Ca2MgWO6 (calcium magnesium tungstate) in P2_1/c, vanadium-for-Mg substitution | HSE06 | transition level above valence band (+3/+2): 1.91 eV | transition level below conduction band (+3/+2): 2.94 eV | transition level above valence band (+2/+1): 2.73 eV | transition level below conduction band (+2/+1): 2.12 eV | transition level above valence band (+1/0): 3.90 eV | transition level below conduction band (+1/0): 0.95 eV
ordered ZnSe0.8S0.2 in R3m, F-for-S substitution | DD-RSH-CAM | transition level above valence band (+1/-1): 2.50 eV | transition level below conduction band (+1/-1): 0.58 eV
Cu2ZrTe3 in C2/m, F-for-Te substitution, site multiplicity 4, Wyckoff letter i, coordinates 0.42, 0, 0.64 | HSE06 | transition level above valence band (+1/0): 0.24 eV | transition level below conduction band (+1/0): 0.06 eV
ZnO (zinc monoxide) in F-43m, vacant O site | DD-RSH-CAM (remark: further charges may be stable) | transition level above valence band (+2/0): 2.60 eV | transition level below conduction band (+2/0): 1.13 eV
ordered AgAlTe0.5S1.5 in C2, F-for-Te substitution | HSE06 | transition level above valence band (+1/-1): 1.97 eV | transition level below conduction band (+1/-1): 0.63 eV
Bi2Pt2O7 (bismuth platinate) in Fd-3m, H interstitial | DD-RSH-CAM | transition level above valence band (+1/0): 1.78 eV | transition level below conduction band (+1/0): 0.68 eV
non-crystalline Al2SiO5, holes trapped by the film itself, site-to-site average | r²SCAN (remark: the same calculation in HSE06 failed its lab check; a learned potential made the glass) | transition level above valence band (+2/+1): -0.92 eV | transition level above valence band (+1/0): -0.17 eV | transition level above valence band (+2/0): -0.54 eV
Au2(Se2O5)(SeO3)2 in C2/c, F-for-O substitution, 8f site at (0.13, 0.05, 0.75) | HSE06 (remark: further charges may be stable) | transition level above valence band (+1/0): 2.19 eV | transition level below conduction band (+1/0): 0.79 eV
GeSiS3 in P2_1/c, Al-for-Si substitution | HSE06 (remark: further charges may be stable) | transition level above valence band (0/-1): 0.44 eV | transition level below conduction band (0/-1): 2.46 eV
Zr2Pt2GaSb in I-42d, Te-for-Sb substitution | HSE06 | transition level above valence band (+1/0): 1.37 eV | transition level below conduction band (+1/0): 0.03 eV
ordered In0.5Ga0.5N in Pmc2_1, Mg-for-Ga substitution | HSE06 | transition level above valence band (0/-1): 0.05 eV | transition level below conduction band (0/-1): 1.54 eV
scheelite-type LuVO4 in I41/a, interstitial V | r²SCAN with HSE06 band edges | transition level above valence band (+2/+1): 2.70 eV | transition level below conduction band (+2/+1): 1.48 eV | transition level above valence band (+1/0): 3.10 eV | transition level below conduction band (+1/0): 1.07 eV | transition level above valence band (0/-1): 3.67 eV | transition level below conduction band (0/-1): 0.51 eV